Calculated properties

Within HSE06 hybrid DFT, a (110)-oriented surface of Y4GeO8 in Pnma, no. 62 (YO-terminated, with O beneath, from the bulk band edges) is found to have a surface EA of 0.2 eV.